First-principles data

* Ce6Mg23Sb [Fm-3m]: DFT-r2SCAN L* 81, CIE 1976 a* coordinate 0.00, CIELAB yellow-blue coordinate b* 0.00, colour coordinate C* (CIELAB) 0.00
* YRhP [P-6m2]: DFT-r2SCAN L* 78, CIE 1976 a* coordinate 4, CIELAB yellow-blue coordinate b* 8, colour coordinate C* (CIELAB) 9
* MgAg2In [Fm-3m]: DFT-r2SCAN L* 85, CIE 1976 a* coordinate 1, CIELAB yellow-blue coordinate b* -6, colour coordinate C* (CIELAB) 6
* Ca2InBi6 [C2/m]: r²SCAN+rVV10 L* 84, CIE 1976 a* coordinate 0.00, CIELAB yellow-blue coordinate b* 2, colour coordinate C* (CIELAB) 2